Computed values

r2SCAN+rVV10 run on monoclinic AuAsO2 (C2), at 600 K finished: frequency below which heat is carried in 100 nm grains (50%) = 43 cm-1, frequency below which heat is carried in 100 nm grains (90%) = 269 cm-1
r2SCAN+rVV10 run on half-Heusler CePtBi, at 300 K finished: frequency below which heat is carried in 100 nm grains (50%) = 51 cm-1, frequency below which heat is carried in 100 nm grains (90%) = 94 cm-1
r2SCAN+rVV10 run on rhombohedral TlLuSe2 (R-3m), at 600 K finished: frequency below which heat is carried in 100 nm grains (50%) = 51 cm-1, frequency below which heat is carried in 100 nm grains (90%) = 148 cm-1
r²SCAN run on orthorhombic CuZnPdO4 (Imma), at 600 K finished: frequency below which heat is carried in 100 nm grains (50%) = 84 cm-1, frequency below which heat is carried in 100 nm grains (90%) = 258 cm-1
r2SCAN+rVV10 run on I-Cu2WS4, at 300 K finished: frequency below which heat is carried in 100 nm grains (50%) = 57 cm-1, frequency below which heat is carried in 100 nm grains (90%) = 111 cm-1
r²SCAN run on trigonal Ag5MgSbO6 (P-31c), at 600 K finished: frequency below which heat is carried in 100 nm grains (50%) = 67 cm-1, frequency below which heat is carried in 100 nm grains (90%) = 408 cm-1
r2SCAN+U run on orthorhombic Na2CoCl4 (Pnma), at 300 K finished: frequency below which heat is carried in 100 nm grains (50%) = 37 cm-1, frequency below which heat is carried in 100 nm grains (90%) = 100 cm-1
r2SCAN+rVV10 run on orthorhombic Rb2MnCrS4 (Fddd), at 300 K finished: frequency below which heat is carried in 100 nm grains (50%) = 77 cm-1, frequency below which heat is carried in 100 nm grains (90%) = 182 cm-1